Computed values

Calculations on BaCa2As2 [P-3m1] with GLLB-SC yield a calculated bandgap energy of 2.93 eV. With HSE06, we obtain for hexagonal KBe<sub>2</sub>H<sub>5</sub> [P6mm] a calculated bandgap energy of 4.56 eV.